Simulation summary

Formula & Space group & Functional & Result \\
\hline
NiCuAl₂ & R3m, No. 160 & PBEsol & volume of the unit cell (hexagonal axes, 12 atoms) 152.3 Å³ \\
CuAg₃Cd₂Si₂Te₈ & C2, No. 5 & HSE06 & unit cell volume 984.7 Å³; number of formula units Z 2 \\
YbGeP₂ & P3m1, No. 156 & r²SCAN & unit cell volume 103.4 Å³; number of formula units Z 1 \\
YIrAl₂ & Cmcm, No. 63 & r²SCAN & unit-cell volume (Z = 4) 304.8 Å³ \\
Y₆S₅ & C2/m, No. 12 & r²SCAN & cell volume 496.3 Å³; number of atoms in the cell 22; volume per atom 22.56 Å³ \\
Ag₂ZnHfTe₄ & P4̄2m, No. 111 & r²SCAN+rVV10 & unit cell volume 251.5 Å³; number of formula units Z 1 \\
Mg₂HgS₂Te & Imm2, No. 44 & MACE-MPA-0 (machine-learned potential) & unit cell volume (12 atoms) 332.8 Å³ \\
TiO₂ & C2/c, No. 15 & r²SCAN & conventional cell volume 504.7 Å³; number of formula units Z 12 \\
Au₅Cd & P6̄2m, No. 189 & r²SCAN & unit-cell volume (Z = 1) 107.2 Å³ \\
InS₉ & P3̄, No. 147 & HSEsol & cell volume 574.6 Å³; number of atoms in the cell 20; volume per atom 28.73 Å³ \\
AlB₅N₆ & P6̄2m, No. 189 & rVV10 & unit cell volume (Z = 1) 118.1 Å³ \\
GdScCu₂O₂Te₂ & P4mm, No. 99 & HSE06 & conventional cell volume (Z = 1) 144.2 Å³; volume per atom 18.02 Å³ \\